DFT results

MS0 gives TiVCo2As2 (space group P-4m2) a net magnetisation of 1.00 μB per formula unit.

HSE predicts that Ca24 O36 Ru5 V1 (space group P-3, #147) (remark: the magnetic order is undecided) has a magnetic moment of 3.00 μB/formula unit.

r²SCAN predicts that Ba2MnPt4Sb3 (space group P-4m2) has a magnetic moment per formula unit of 0.00 μB.

HSE predicts that Pb1 Pt2 Pu2 (space group P4/mbm, #127) (remark: another spin order may be lower) has a net magnetisation of 10.35 μB per formula unit.

r2SCAN+rVV10 predicts that VAs (vanadium arsenide) (space group P6_3/mmc, #194) has a magnetic moment of 0.00 μB/formula unit.

GGA-PBEsol predicts that CrPt5As (space group P4/mmm) has a total magnetic moment of 3.17 μB/formula unit.

GGA-PBEsol predicts that Fe3NiN (space group Pm-3m) has a total spin moment of 7.71 μB per formula unit.

r²SCAN gives Cu2 Mg1 O8 P2 (space group P1, #1) a total spin moment of 0.00 μB per formula unit.

PBE+U gives CrF3 (space group R-3c) (remark: in its own antiferromagnetic order) a net moment of 0.00 μB/formula unit.

r2SCANh gives Ca8Ti15SnO40 (space group Cm) a magnetic moment of 0.00 μB per formula unit.

LDA+U gives Tl2MnF5 (space group P4/mmm) (remark: other calculations of this phase find no net moment) a total spin moment of 4.0 μB/formula unit.

r²SCAN gives Al3O4(OH) (space group C2) a magnetic moment of 0.00 μB per formula unit.

GGA-PBEsol predicts that Co1 Rh1 Se4 Ti1 (space group Cm, #8) has a magnetic moment of 0.41 μB per formula unit.

r²SCAN predicts that Ce1 S6 Th5 (space group C2/m, #12) has a magnetic moment per formula unit of 0.93 μB.

GGA-PBEsol gives Hf1 O8 Sn2 V1 (space group Immm, #71) (remark: another spin order may be lower) a magnetic moment of 1.00 μB/formula unit.

GGA-PBEsol gives Co4 Ga1 Mn3 (space group I4/mmm, #139) a magnetic moment of 12.0 μB/formula unit.

r²SCAN predicts that Au3 La2 Sn5 (space group Cmc2_1, #36) has a total spin moment of 0.00 μB per formula unit.

r²SCAN predicts that Ag2 Rb1 Se2 (space group P-3m1, #164) has a net magnetisation of 0.00 μB per formula unit.

r²SCAN predicts that Rb3AlO3 (space group P21/c) has a magnetic moment of 0.00 μB per formula unit.

r²SCAN predicts that Pt1 Re2 (space group P6_3/mmc, #194) has a net magnetisation of 0.00 μB per formula unit.

r²SCAN predicts that As4 Hf1 Lu3 (space group Cmmm, #65) has a net magnetic moment of 0.00 μB per formula unit.

r2SCAN+rVV10 gives TlBiGe2Te6 (space group R3) a net moment per formula unit of 0.00 μB.

TM gives Mg1 Ni1 O2 (space group P4/mmm, #123) (remark: other calculations of this phase find no net moment) a net magnetic moment per f.u. of 1.99 μB.

r2SCAN+rVV10 predicts that Cl2 Nb1 O4 Sb1 (space group Pm, #6) has a magnetic moment of 0.00 μB/formula unit.

GGA-PBE gives HfFe5Sn2Ge2 (space group Cm) (remark: another spin order may be lower) a total spin moment of 8.38 μB per formula unit.

mBEEF predicts that Np2Te5 (space group P42/nmc) (remark: doubtful: the k-mesh, or the interpolation on it, may be too coarse; another spin order may be lower) has a total spin moment per formula unit of 6.41 μB.

r2SCANh predicts that Zr2TiVS8 (space group P-3m1) (remark: another spin order may be lower) has a net moment per formula unit of 1.00 μB.

r²SCAN gives Ba1 Ir2 Ni1 (space group R3m, #160) (remark: the magnetic order is undecided) a net magnetisation of 0.00 μB per formula unit.

r2SCAN+rVV10 gives Cl4 Rb1 Tl1 (space group I4_1/a, #88) a magnetic moment per formula unit of 0.00 μB.

r2SCAN+D3(BJ) predicts that P2 S6 V1 (space group R3, #146) (remark: another spin order may be lower) has a total magnetic moment per formula unit of 1.00 μB.

LAK gives SrCaFePbO6 (space group F-43m) (remark: another spin order may be lower) a magnetic moment per formula unit of 4.0 μB.

r²SCAN gives Li3 S2 (space group P2_1/c, #14) a total magnetic moment per formula unit of 0.00 μB.